Crystal & Space group & Case & Theory & Remark & Result \\
\hline
MgAuIn & F-43m & - & MS2 & - & density of states within about 0.2 eV of the Fermi level 0.385 states/eV per atom; mean Fermi velocity 11.00 10⁵ m/s \\
Sn2NiCo3Y4 & Cm & - & DFT-PBEsol & - & volume 19.6 Å³/atom \\
wolframite TaInO4 & P2/c & neutral O-site vacancy, 4g site at (0.29, 0.4, 0.06), under O-rich conditions & DFT-r2SCAN & - & unrelaxed formation energy 5.94 eV; change of net moment 0.0 μB \\
hexagonal WC(10-10) on orthorhombic PbZrO3(001) & - & - & r2SCAN+rVV10 & this method failed a lab check: work of separation & work of separation 1.52 J/m² \\